Simulation summary

Si–Al–O–N glass (30.9 at.% Si, 9.7 at.% Al, 25.5 at.% O and 33.9 at.% N) / r²SCAN with HSE06's shift (remark: a learned potential made the glass) / calculated E_Tauc: 4.897 eV / refractive index at a wavelength of 633 nm: 1.826